Computed values

monoclinic GaAlSe3 in Cm (wavelength: 470, thickness: 400, diameter: 20, bias: 0.8, gap: HSE06, bands: semilocal) was studied in HSE06, with r2SCAN's spin-orbit correction, where its theoretical photodiode Eg equals 2.00 eV. PdSi3P4 in I-42m (wavelength: 630, thickness: 600, diameter: 10, bias: 0.5, gap: HSE06, bands: semilocal) was studied in HSE06, with r2SCAN's spin-orbit correction, where its theoretical photodiode Eg equals 0.90 eV. Within HSE06, without spin-orbit coupling, monoclinic Mg3ZnO4 in Cm is found to have a theoretical photodiode Eg of 4.32 eV.